r2SCAN meta-GGA predicts that Sc3Se3S [#214] has a number of 3d electrons per scandium atom in filled states of 1.8, a number of 4p electrons per selenium atom in filled states of 4.7, an occupied Se 4p band center relative to the Fermi level of -3.74 eV, a number of 3p electrons per sulfur atom in filled states of 4.8 and an occupied S 3p band center relative to the Fermi level of -5.38 eV.
r2SCAN+rVV10 predicts that Ba3P2Se8 [#164] has a number of 5p electrons per barium atom in filled states of 6.0, an occupied Ba 5p band center relative to the valence band maximum of -12.94 eV, a number of 3p electrons per phosphorus atom in filled states of 2.9, a number of 4p electrons per selenium atom in filled states of 4.8 and an occupied Se 4p band center relative to the valence band maximum of -2.24 eV.
r2SCAN meta-GGA predicts that Sc2Se2S [C2/m] has a number of 3d electrons per scandium atom in filled states of 1.6, a number of 4p electrons per selenium atom in filled states of 4.7, an occupied Se 4p band center relative to the valence band maximum of -2.22 eV, a number of 3p electrons per sulfur atom in filled states of 4.8 and an occupied S 3p band center relative to the valence band maximum of -2.63 eV.
r2SCAN meta-GGA gives Ti4ON3 [#221] a number of 3d electrons per titanium atom in filled states of 2.5, an occupied Ti 3d band center relative to the Fermi level of -3.86 eV, a number of 2p electrons per oxygen atom in filled states of 4.9, an occupied O 2p band center relative to the Fermi level of -8.05 eV, a number of 2p electrons per nitrogen atom in filled states of 4.2 and an occupied N 2p band center relative to the Fermi level of -5.64 eV.